Calculated properties

compound, symmetry, case, functional, remark, result, measured
KNiBr3, P6_3/mmc, -, hybrid DFT (HSE06), -, maximum magnitude of the atomic-sphere moment μ(Ni) 1.63 μ_B, -
Mg2AgAu, P4/mmm, -, DFT (r2SCAN), -, spectral position of the reflectivity minimum 490 nm; reflectance at the dip minimum 76 %, -
C12H8N2O4S, C2/c, -, r2SCAN+rVV10, -, energy above the convex hull 470 meV atom⁻¹; energy of cohesion 5.05 eV/atom; density 1.67 g/cm³, -
LaY3Mg, C2/m, -, DFT (r2SCAN), -, bare plasma frequency ωpl 1.46 eV; rms Fermi velocity ⟨v_F²⟩^(1/2) 1.76 ×10⁵ m/s; λ × ρ0 44.1 ×10⁻¹⁶ Ω m²; minimum plasma energy ħω_p 0.95 eV; maximum plasma frequency 2.08 eV; figure of merit ρλ along the optimal transport axis 23.2 ×10⁻¹⁶ Ω m², -
BaAcAsTe, R3m, -, r2SCAN+rVV10, -, energy above the convex hull 78 meV atom⁻¹; energy of cohesion 4.77 eV/atom; density 6.23 g/cm³; DFT+SOC formation energy -1.863 eV/atom, -
C4H22Cl3O10Pr, P-1, -, r2SCAN+rVV10, -, second-order elastic constant C24 2.0 GPa; second-order elastic constant C25 -2.8 GPa; second-order elastic constant C26 0.3 GPa; second-order elastic constant C34 3.4 GPa; second-order elastic constant C35 -3.4 GPa; second-order elastic constant C36 -4.9 GPa, -
Ba6Sr2Ni, Fm-3m, -, DFT (r2SCAN), -, energy above the convex hull 34 meV atom⁻¹; energy of cohesion 2.27 eV/atom; density 3.40 g/cm³, -
CsBeTiTe3, P2_1/m, -, r2SCAN+rVV10, -, heat of formation -0.86 eV/atom, -
Ca2HfZrO6, P21/c, Ca vacancy, r2SCAN with HSE06 band edges, further charges may be stable, number of unpaired electrons in the +3 charge state 1; number of unpaired electrons in the +2 charge state 0.00; number of unpaired electrons in the -1 charge state 1; number of unpaired electrons in the -2 charge state 0.00, -
2H-molybdenum disulfide, P6_3/mmc, complex of substitutional O on the S site and substitutional F on the S site, hybrid DFT (HSE06), -, (0/+) level relative to the valence band maximum 0.55 eV; (0/+) level's depth below the conduction band minimum 0.89 eV; (-/0) level relative to the valence band maximum 1.41 eV; (-/0) level's depth below the conduction band minimum 0.03 eV, -
Cs4SrMg3F12, R-3m, -, r2SCAN + spin-orbit coupling, -, electronic band gap at the r2SCAN+SOC level 7.73 eV, -
RbKZn2P2, P-3m1, -, r2SCAN+rVV10, -, orientationally averaged effective hole mass (harmonic average) 0.221 m₀, -
CaB2C6, Amm2, -, DD-RSH-CAM, -, computed VBM–CBM gap 1.02 eV, -
Mg2PtZn3, R-3m, -, DFT (r2SCAN), -, average Bader volume of Mg 6.4 Å3; average Bader volume of Pt 29.6 Å3; average Bader volume of Zn 17.7 Å3, -
a-Si0.72Y0.28O1.59N0.18, -, -, r2SCAN+rVV10, a learned potential made the glass, density 3.340 g/cm³; Young modulus 91.609 GPa; average number of nearest neighbors per cation 4.698; average bond length 1.913 Å; energy of formation from the elements -2.996 eV/atom, -
K4SiCN4, C2/m, -, DFT (r2SCAN), -, avg. distance from K to its 5 NNs 2.906 Å, -
Ti4CrAl3, P4/mmm, -, DFT (r2SCAN), -, principal EFG component Vzz at the Cr site 4.34 ×10²¹ V/m²; EFG asymmetry parameter η at the Cr site 0.00; modulus of the chromium nuclear quadrupole coupling e²Qq/h 15.7 MHz; highest Cr NQR frequency 7.86 MHz, -
SrSe3, Pc, -, hybrid DFT (HSE06), -, computed VBM–CBM gap 1.27 eV, -
In3Se2, R-3m, -, DFT (r2SCAN), -, Fermi velocity vF (rms) 0.77 ×10⁶ m/s; electron–phonon coupling-weighted log-average phonon energy ħω_log 9.2 meV; coupling-weighted RMS phonon energy 11 meV; product λ⟨ω²⟩ of electron-phonon coupling strength and mean-square phonon energy 59 meV²; median phonon energy weighted by α²F(ω)/ω 9.7 meV; phonon cutoff energy 18 meV, -
potassium uranate, I4/mmm, H interstitial, r2SCAN with HSE06 band edges, -, 300 K emission peak width (FWHM) for capture of a VBM hole by the 0 charge state 0.65 eV, -
KFeAs2O7, P-1, -, r2SCAN+U, -, energy above the convex hull 0.0 meV atom⁻¹; density 3.77 g/cm³, "density 3.799 g/cm³ (single crystal, calculated from X-ray cell, X-ray diffraction)"
TiPd6Zn5, P2/m, -, DFT (r2SCAN), -, density of electronic states at εF 0.34 per eV per atom, -
zirconyl fluoride, Pca2_1, valence-band holes, HSE06 + spin-orbit coupling, -, thermoelectric power at 600 K and a carrier density of 1e+18 cm⁻³ 739 μV/K; thermoelectric power at 600 K and a carrier density of 1e+19 cm⁻³ 541 μV/K; thermoelectric power at 600 K and a carrier density of 1e+20 cm⁻³ 344 μV/K; thermoelectric power at 600 K and a carrier density of 1e+21 cm⁻³ 161 μV/K, -
TiCu2Si2, I4/mmm, -, DFT (r2SCAN), -, density of electronic states at εF 0.22 per eV per atom, -